{"compound": "Tl2VTe3O12", "space_group": "R-3m", "method": "r²SCAN", "calculated min. direct gap [eV]": 0.72, "calculated E_g^SOC [eV]": 0.69}
{"compound": "PbAsF5", "space_group": "P1", "method": "r²SCAN", "calculated min. direct gap [eV]": 4.97, "calculated E_g^SOC [eV]": 4.37}
{"compound": "bismuthinite (Bi2S3)", "space_group": "Pnma", "system": "on the r2SCAN+rVV10 structure", "method": "LC-ωPBE", "calculated min. direct gap [eV]": 6.18, "expt.": "Bi2S3 (Pnma): smallest direct gap = 1.7 eV (electrodeposited film)"}
{"compound": "MgZrCl6", "space_group": "P-31c", "method": "HSE", "calculated min. direct gap [eV]": 4.88, "calculated E_g^SOC [eV]": 4.84}
{"compound": "KPuCl5", "space_group": "C2/c", "method": "HSE", "calculated min. direct gap [eV]": 2.54}
{"compound": "Na3MoBr7", "space_group": "Cm", "method": "HSE", "calculated min. direct gap [eV]": 1.45}
{"compound": "NaPb2IO6", "space_group": "P21/c", "method": "HSE", "calculated min. direct gap [eV]": 4.43, "calculated E_g^SOC [eV]": 4.03, "calculated direct band gap with SOC [eV]": 4.11}
{"compound": "Rb2MnSbF6", "space_group": "I4/mmm", "method": "r2SCAN+U", "calculated min. direct gap [eV]": 1.54, "calculated E_g^SOC [eV]": 1.44}
{"compound": "Eu2SeAt2", "space_group": "R-3m", "method": "r2SCAN+rVV10", "calculated min. direct gap [eV]": 0.24, "calculated E_g^SOC [eV]": 0.00}
{"compound": "PuHfF7", "space_group": "P21", "method": "r2SCAN+U", "calculated min. direct gap [eV]": 1.94, "calculated E_g^SOC [eV]": 1.79}
{"compound": "NaNF", "space_group": "P21/c", "method": "r²SCAN", "calculated min. direct gap [eV]": 4.55}
{"compound": "NaSrTaS4", "space_group": "P21/m", "method": "HSE", "calculated min. direct gap [eV]": 3.23, "calculated E_g^SOC [eV]": 3.17, "calculated direct band gap with SOC [eV]": 3.23}
{"compound": "MnTe", "space_group": "Pnma", "method": "HSE", "calculated min. direct gap [eV]": 2.80, "calculated E_g^SOC [eV]": 2.64, "expt.": "MnTe (NiAs type, P63/mmc): smallest direct gap = 1.3 eV (approximate), band gap = 1.3 eV"}
{"compound": "KRhF6", "space_group": "R-3", "method": "HSE", "calculated min. direct gap [eV]": 2.09}
{"compound": "Rb3LiTi7O16", "space_group": "P1", "method": "HSE", "calculated min. direct gap [eV]": 4.62, "calculated E_g^SOC [eV]": 4.57}
{"compound": "PbTiO3", "space_group": "Cc", "method": "HSE", "calculated min. direct gap [eV]": 3.67, "calculated E_g^SOC [eV]": 3.47, "calculated direct band gap with SOC [eV]": 3.52}